Computed values

compound  space group  system  method  remark  result
orthorhombic RbC$_3$O$_3$N$_7$  Pca2$_1$  -  r²SCAN  -  elastic stiffness C11 29.4 GPa; elastic stiffness C12 10.3 GPa; elastic stiffness C13 12.0 GPa; elastic stiffness C22 22.8 GPa; elastic stiffness C23 12.6 GPa; elastic stiffness C33 22.7 GPa
tetragonal BeHgSi$_2$As$_4$  I$\bar{4}$  -  r²SCAN  -  calculated density 5.49 g/cm³; energy above the convex hull of competing phases 57 meV atom⁻¹; E$_{coh}$ 3.27 eV atom⁻¹
monoclinic AgHfO(PO$_4$)  C2/c  -  r²SCAN  -  average atomic basin volume of silver from Bader analysis 19.7 Å3; average atomic basin volume of hafnium from Bader analysis 10.0 Å3; average atomic basin volume of phosphorus from Bader analysis 2.8 Å3; average atomic basin volume of oxygen from Bader analysis 14.5 Å3
tetragonal K$_7$Mg$_3$Os$_2$Ta$_2$O$_{12}$F$_9$  P4/nmm  -  r²SCAN+rVV10  -  magnetization M 0.00 Bohr magnetons per atom
cubic Rh$_7$Pt  Fm$\bar{3}$m  -  r²SCAN  -  formation energy per atom -0.01 eV atom⁻¹
triclinic C$_{16}$H$_{14}$N$_6$O  P$\bar{1}$  -  r²SCAN+rVV10  -  energy above the convex hull 283 meV atom⁻¹; E$_{coh}$ 5.05 eV atom⁻¹; calculated density 1.43 g/cm³
CoNiAl4  P4/mmm  -  HSE  -  calculated band gap 0.00 eV
cubic ZrCo$_5$  F$\bar{4}$3m  -  r²SCAN  -  lattice parameter a 6.719 Å; calculated density 8.448 g/cm³; mean nearest-neighbor separation 2.509 Å; mean interatomic distance between cobalt and its 6 nearest neighbouring atoms 2.458 Å
orthorhombic RbH$_2$PO$_2$ (rubidium hypophosphite)  Pnma  negative charge carriers (e⁻)  HSE06 + spin-orbit coupling  -  (S²σ/τ)_max at room temperature 11 ×10¹⁰ W/(m K² s); (S²σ/τ)_max at T = 600 K 29 ×10¹⁰ W/(m K² s); (S²σ/τ)_max at T = 900 K 47 ×10¹⁰ W/(m K² s)
tetragonal TaPd$_3$Zn$_2$  P4/mmm  -  r²SCAN  -  intraband plasma frequency 5.30 eV; root mean square (RMS) electron velocity on the Fermi surface 6.46 ×10⁵ m/s; λ × ρ$_0$ 12.0 ×10⁻¹⁶ Ω m²; ω$_p$,min 5.24 eV; plasma frequency along the direction where it is highest 5.33 eV; product of resistivity and electron mean free path along the most favourable axis 11.5 ×10⁻¹⁶ Ω m²
LuIr4B4  P42/n  -  r²SCAN  -  magnetization M 0.00 Bohr magnetons per atom
tetragonal MgInAlTe$_4$  I$\bar{4}$  T = 600 K  r²SCAN+rVV10  -  intragranular κ$_{lat}$ along the a axis (grain size 100 nm) 1.1 W/(m K); b-axis κ$_{ph}$ within one 100 nm crystallite 1.1 W/(m K); lattice thermal conductivity κ$_L$ of an individual 100 nm crystallite along the c axis 1.2 W/(m K)
monoclinic CaPb$_2$Sn$_3$Se$_6$  C2/m  -  r²SCAN+rVV10  -  cell volume per atom 27.6 Å³ per atom
KZrVF7  Pnna  -  r²SCAN+U  -  energy above the convex hull 7 meV atom⁻¹; calculated density 3.72 g/cm³
Mg15Al  P-6m2  -  r²SCAN  -  formation energy per atom 0.01 eV atom⁻¹
cubic Mg$_6$GeO$_8$  Fm$\bar{3}$m  p-type conduction  r²SCAN + spin-orbit coupling  -  (S²σ/τ)_max at room temperature 32 ×10¹⁰ W/(m K² s); (S²σ/τ)_max at T = 600 K 52 ×10¹⁰ W/(m K² s); (S²σ/τ)_max at T = 900 K 60 ×10¹⁰ W/(m K² s)
monoclinic Fe$_2$W$_3$O$_{12}$  Pc  -  r²SCAN+U, by a search for non-collinear orders  -  total magnetic moment allowing for noncollinear order 0.00 μB per formula unit
monoclinic PdSO$_4$ (palladium sulfate)  C2/c  -  r²SCAN  -  elastic stiffness C11 74.8 GPa; elastic stiffness C12 25.9 GPa; elastic stiffness C13 27.1 GPa; elastic stiffness C22 22.7 GPa; elastic stiffness C23 15.7 GPa; elastic stiffness C33 62.7 GPa
orthorhombic Zr$_2$MoGe$_6$  C222  -  r²SCAN  -  elastic stiffness C44 88.5 GPa; elastic stiffness C55 97.7 GPa; elastic stiffness C66 103 GPa
GaN (gallium nitride)  -  Li-S pair (Li$_{Ga}$–S$_{N}$)  HSE  -  pair binding energy ((Li$_{Ga}$-S$_{N}$)$^{+}$ formed from Li$_{Ga}^{0}$ + S$_{N}^{+}$, > 0 is attractive) 1.08 eV; pair binding energy ((Li$_{Ga}$-S$_{N}$)$^{0}$ formed from Li$_{Ga}^{-}$ + S$_{N}^{+}$, > 0 is attractive) 1.32 eV; pair binding energy ((Li$_{Ga}$-S$_{N}$)$^{-}$ formed from Li$_{Ga}^{2-}$ + S$_{N}^{+}$, > 0 is attractive) 1.71 eV
monoclinic AuBS$_2$  C2/c  -  r²SCAN + spin-orbit coupling  -  intrinsic Seebeck coefficient at 900 K 273 μV/K
non-crystalline Ge$_{16}$Sb$_{13}$Te$_{36.9}$Se$_{34.1}$  -  -  HSE  a learned potential made the glass  calculated band gap excluding tail states 1.673 eV
monoclinic Mg$_3$Ta$_2$O$_8$  C2/c  negative charge carriers (e⁻)  HSE06 + spin-orbit coupling  The electrons are so heavy that they may hop rather than move in bands, which the calculation assumes  thermopower S with 1e+18 carriers/cm³ at 900 K -847 μV/K; thermopower S with 1e+19 carriers/cm³ at 900 K -649 μV/K; thermopower S with 1e+20 carriers/cm³ at 900 K -450 μV/K; thermopower S with 1e+21 carriers/cm³ at 900 K -252 μV/K
monoclinic ZnTeO$_4$  P2/c  temperature: 300, grain: 20, mass of: Zn, mass: 127.6  Boltzmann equation in PET-MAD, on a structure that the potential relaxed and DFT didn't, with Zn's mass set to 127.6  -  κ$_C$/(κ$_P$ + κ$_C$) at room temperature (MLIP-based phonon BTE, mass substitution on one element) 3.92 %; four-phonon scattering fraction for heat-carrying phonons at room temperature (BTE, MLIP, one element's mass changed) 7.3 %; Λ$_{50}$ at room temperature (phonon BTE, MLIP, mass of one element changed) 21.9 nm; κ$_{lat}$(300 K) along the a axis from the BTE with MLIP force constants and mass substitution on one element 5.81 W/(m K); MLIP-based phonon thermal conductivity in the b direction at room temperature from Boltzmann transport theory with one element's mass artificially altered 4.31 W/(m K); MLIP-based κ$_{ph}$ parallel to c at room temperature from the Peierls–Boltzmann equation, with one element assigned a different atomic mass 5.65 W/(m K)
orthorhombic TiNb$_3$P$_4$  Pmm2  -  GGA-PBEsol  -  Debye characteristic temperature from elastic data 529.1 K
rhombohedral Ba$_7$Ti$_2$Ta$_4$O$_{21}$  R$\bar{3}$m  T = 300 K  r²SCAN  -  ω at 50% κ$_{ph}$ accumulation (100 nm grains) 63 1/cm; ω at 90% κ$_{ph}$ accumulation (100 nm grains) 321 1/cm
P6/mmm MgB2(0001) on Pmc21 InGaN2(100) [wurtzite (11-20)]  -  -  r²SCAN+rVV10  -  shortest nearest-neighbour distance across the interface 1.57 Å; interface dipole potential 1.35 eV
rhombohedral ordered YP$_{0.8}$Sb$_{0.2}$  R$\bar{3}$m  -  SevenNet-l3i5 (machine-learned potential)  -  formation energy per atom -1.54 eV atom⁻¹
tetragonal Pt$_2$NiAl  P4/mmm  -  r²SCAN  -  spectral width of the hyperbolic regime 0.00 eV; average interband dielectric loss factor ε″ over the 800–2500 nm band 34
hexagonal Mg$_{14}$NbCu  P$\bar{6}$m2  -  r²SCAN  -  B$_0$ 44 GPa
cubic Ca$_6$ZrSe$_8$  Fm$\bar{3}$m  (001)-plane biaxial strain: -1.5%  DD-r²SCANH  -  calculated direct band gap 3.086 eV
orthorhombic Cs$_4$Ag$_2$SbP  Amm2  -  r²SCAN+rVV10  -  cell volume per atom 37.4 Å³ per atom